Calculated properties

- Ag2 Ba1 Te2 in Pnma, temperature: 600: self-consistent phonons (a learned potential corrected by r2SCAN, on DFT's structure as the potential relaxed it when warm) lowest static frequency in the superlattice at 600 K by SCPH in a potential corrected to r2SCAN 16 cm⁻¹, static frequency of the softest mode that doubles the cell at 600 K by SCPH in a potential corrected to r2SCAN 16 cm⁻¹, static frequency of the lowest optical mode at Γ at 600 K by SCPH in a potential corrected to r2SCAN 19 cm⁻¹, anharmonicity σ at 600 K by SCPH in a potential corrected to r2SCAN 0.51, vibrational free energy at 600 K by SCPH in a potential corrected to r2SCAN -268.2 meV per atom, vibrational entropy at 600 K by SCPH in a potential corrected to r2SCAN 339.5 J/(mol K)